Calculated properties

Within r2SCAN meta-GGA, the V-Ni-Ru compound VNi₄Ru (Cmcm) is found to have a calculated bandgap of 0.0 eV.

the Nb-Mo-Pd compound Nb₃Mo₂Pd (P4/mmm) was studied in r2SCAN meta-GGA, where its resistivity–mean free path product along the worst axis equals 11.9 ×10⁻¹⁶ Ω m².

HfNbVMoO₆ (R3) was studied in GGA-PBEsol (remark: doubtful), where its total magnetic moment per atom equals 0.2 μB per atom.

Within r2SCAN meta-GGA, Y3Pd2Si3 (Cmcm) is found to have a mean Y Bader volume of 15.5 Å3, a mean Pd Bader volume of 22.4 Å3 and a mean Si Bader volume of 21.9 Å3.

the scandium gallium oxide ScGaO₃ (R-3) (calculated at 600 K) was studied in r2SCAN meta-GGA, where its phononic part of the thermal conductivity equals 5.4 W/m·K, its monoisotopic lattice thermal conductivity equals 5.4 W/m·K, its lattice thermal conductivity κ_L for 100 nm grains equals 4.2 W/m·K, its phonon thermal diffusivity D_ph equals 1.5 mm²/s, its C_V per unit volume equals 3.61 MJ/(m³ K) and its heat-capacity-weighted anharmonic phonon linewidth as a percentage of frequency equals 4.9.

NH₄NaLi₂(SO₄)₂ (C2) was studied in r2SCAN meta-GGA, where its E_form equals -1.6 eV atom⁻¹.

the Si (001)–Gd₃Si₅ interface, with Sc segregated at the interface was studied in r2SCAN meta-GGA, where its interface energy equals 0.65 J/m^2.

AlSe (R3m) was studied in r2SCAN+rVV10, where its Pugh's ductility index (B/G) equals 1.62, its compressional wave velocity equals 3.99 km s⁻¹, its shear-wave speed c_s equals 2.32 km s⁻¹, its Debye sound velocity v_D equals 2.57 km s⁻¹, its Debye temperature (Θ_D) equals 262 K and its κ_L,min equals 0.56 W/m·K.

Within r2SCAN+rVV10, Pnna GeAsSe(001) on Pnma SrCO3(101) is found to have a work of separation (WoS) of 0.242 J/m^2, a minimum distance across the interface d_min of 3.03 angstrom and an interface dipole barrier of 0.198 eV.

Within r2SCAN+rVV10, MgIn2Bi2 (Cm) is found to have an ε_2^inter(0.5 eV) of 45, an ε_2^inter(0.75 eV) of 37, an ε_2^inter(1 eV) of 36, an ε_2^inter(1.25 eV) of 46, an ε_2^inter(1.5 eV) of 39 and an ε_2^inter(2 eV) of 34.

Within r2SCAN meta-GGA, Ca5PdPt4 (P4/mmm) is found to have an orbital-resolved DOS at E_F for Ca 3d (eV⁻¹ per Ca atom) of 0.12, an orbital-resolved DOS at E_F for Pd 4d (eV⁻¹ per Pd atom) of 0.12 and an orbital-resolved DOS at E_F for Pt 5d (eV⁻¹ per Pt atom) of 0.11.

A N vacancy defect (v(N)) in a-Hf₂Si₂N₂O₅ was studied in HSE06 hybrid DFT (remark: this method missed its lab check in oxides; a learned potential made the glass; only 2 of 6 sites gave a value), where its site-to-site standard deviation of the vertical transition level (+1 → 0) relative to the valence band maximum equals 0.12 eV.

Within CCSD(T) embedded in RPA+, Br hopping between interstitial positions in zinc-blende ZnS (singly negative) (remark: this method missed its lab check) is found to have a migration barrier in all three dimensions of 0.37 eV.

Sb₁₀S₃ (R-3m) was studied in r2SCAN+D4, where its mean atomic volume equals 28 Å³/atom.

Within r2SCAN meta-GGA, MgIr₃(SO₄)₆ (R3) is found to have a magnetization of 0.027 T and a P(E_F) of -97 %.

121Sb Mössbauer spectroscopy of Tl₂SbCl₅ (C2) was studied in r2SCAN+rVV10, where its δ(Sb) relative to InSb equals -8.11 mm/s, its Sb Mössbauer quadrupole coupling constant e²qQ equals 3.84 mm/s, its EFG V_zz (Sb) equals -8.75 ×10²¹ V/m² and its η of the EFG at Sb equals 0.23.